Calculated properties

We ran DFT (PBEsol) on Sc₂InAlN₄ in R3̄m and found that its mean long-wavelength refractive index is 2.919 and its birefringence Δn (ne − no) is -0.038. We ran DFT (PBEsol) on KLiZnTe₂ in I4̄m2 and found that its mean long-wavelength refractive index is 2.529. When Ba₄SbI₂Cl₃ in Cm is calculated with DFT (r2SCAN), the mean long-wavelength refractive index is 1.931.